MgScAuPt in P4mm; DFT (PBEsol); lowest ω_opt(Γ) (< 0 if imaginary) 72.30 cm-1; basal-plane resistivity due to electron-phonon scattering at 300 K 14.90 micro-ohm cm; phonon-limited electrical resistivity ρc at 300 K 15.11 micro-ohm cm; λe-ph 0.497; conduction-electron mean free path at 300 K 7.142 nm
KTlI2 in R3m, no. 160, uniaxial strain ε = +4.5% along [11-20]; r2SCAN meta-GGA; length of lattice vector c 25.80 Å; ρ_calc 4.571 g/cm^3; mean NN distance 3.538 Å; d_min(Tl–first shell) 3.523 Å; longest center-to-vertex distance in the Tl coordination polyhedron 3.560 Å; mean ε_trans -1.617 %
ZrPt5Cu2 in I4/mmm, no. 139; r2SCAN meta-GGA; E_form -0.63 eV per atom
Tl2B4O7 in P-1, no. 2; r2SCAN meta-GGA; effective mass of electrons at an angle of 20° to [1−10] 2.3 m_0; effective mass of electrons at an angle of 25° to [110] 6.0 m_0; effective electron mass at 16° to the c direction 12 m_0
BiAsO4 in P21/c; r2SCAN meta-GGA; average on-site force constant of Bi 142 N/m; average on-site force constant of As 753 N/m; average on-site force constant of O 240 N/m
TeOF2 in P2_1, no. 4; r2SCAN+rVV10; bulk modulus B 29 GPa
Na2CoU2(C2O4)6·4H2O in P-1, no. 2; HSE06 hybrid DFT; computed Eg (direct) 3.25 eV
Fr2TaI6 in I4/mmm, no. 139; r2SCAN+rVV10; θCW -27 K
ZrW in Fd-3m, no. 227; HSE06 hybrid DFT; lowest ω_opt(Γ) (< 0 if imaginary) 124.4 cm-1
Zn2Sn2As3P in C2, no. 5; phonons at Γ and the response to a field (r2SCAN+rVV10); static dielectric constant used in AMSET 14.8; effective polar optical phonon energy 33 meV
Tl2Cu3GaSe4 in C222, no. 21; HSE06 with spin-orbit coupling; computed bandgap energy 0.75 eV
YMg2Pd5 in I4/mmm, no. 139; r2SCAN meta-GGA; rigidity modulus 50.4 GPa; Young modulus 133 GPa; Poisson coefficient 0.32; ρ_calc 8.45 g/cm^3; bulk modulus 120 GPa; universal anisotropy factor AU 0.58